First-principles data

formula & symmetry & case & theory & remark & defect formation energy at mid-gap [eV] \\
\hline
AgAl$_2$CuTe$_4$ & I$\bar{4}$2m, tetragonal & Al vacancy defect, in the growth that favours it most & r2SCAN+rVV10 with HSE06 band edges & further charges may be stable & 0.86 \\
δ′-SrSiO3 & P21/c & Sr vacancy, site 4e at 0.22 0.1 0.13, in the growth that favours it most & r2SCAN with HSE06 band edges & further charges may be stable & 0.64 \\
MgCN$_2$ (magnesium cyanamide) & P6$_3$/mmc, hexagonal & substitutional Dy on the Mg site, in the growth that favours it most & r2SCAN with HSE06 band edges & further charges may be stable & 1.29 \\
La2MgPtO6 & P21/c & Pt on Mg's site, in the growth that favours it most & r2SCAN with HSE06 band edges & - & 2.25 \\
Y3ONS2 & C2/m & Zr on Y's site, site 4i at 0.39 0 0.06, in the growth that favours it most & r2SCAN with HSE06 band edges & further charges may be stable & -0.20 \\
ordered Hg$_{0.5}$Cd$_{0.5}$Te & P$\bar{4}$m2, tetragonal & substitutional Li on the Cd site, in the growth that favours it most & r2SCAN+rVV10 with HSE06 band edges & - & 0.30 \\
Li$_2$Ti$_6$O$_{13}$ (lithium hexatitanate) & C2/m, monoclinic & O vacancy defect, site 4i at 0.16 0 0.9, in the growth that favours it most & r2SCAN with HSE06 band edges & further charges may be stable & -0.89 \\
BiCa$_2$GaO$_6$ & P2$_1$/c, monoclinic & Ga vacancy defect, in equilibrium with the phases into which the crystal would decompose & r2SCAN with HSE06 band edges & further charges may be stable & 4.23 \\
MgCuAs & P4/nmm & Dy on Cu's site, in the growth that favours it most & r2SCAN with HSE06 band edges & further charges may be stable & 4.14 \\
ZnInGaO4 & Cmcm & In on Zn's site, in the growth that favours it most & r2SCAN with HSE06 band edges & further charges may be stable & -0.77 \\
AsCdInS & R3m, rhombohedral & As-on-S antisite defect, in the growth that favours it most & r2SCAN+rVV10 with HSE06 band edges & - & 0.38 \\
Ag$_3$As$_2$K$_3$ & R$\bar{3}$m, rhombohedral & substitutional Ge on the As site, in the growth that favours it most & r2SCAN+rVV10 with HSE06 band edges & - & 0.91 \\
In3GaP4 & P-43m & Eu on In's site, in the growth that favours it most & r2SCAN with HSE06 band edges & - & 2.08 \\
trigonal tellurium & - & interstitial H atom, in the growth that favours it most & r2SCAN+rVV10 with HSE06 band edges & further charges may be stable & 1.63 \\
kesterite-type CZTSe & - & Cu-on-Zn antisite defect, in the growth that favours it most & r2SCAN with HSE06 band edges & - & 0.22 \\
Mg$_2$OSe & Pmmn, orthorhombic & Se interstitial, in the growth that favours it most & r2SCAN with HSE06 band edges & - & 3.32 \\